{"formula": "RbCaInCl6", "sg": "P-31c", "xc": "r²SCAN+rVV10", "energy above hull [meV/atom]": 23, "cohesive energy [eV/atom]": 3.62, "density [g/cm³]": 2.66}
{"formula": "Mo2B on InAlAs2(001)", "xc": "r²SCAN", "interface energy [J/m²]": 1.61}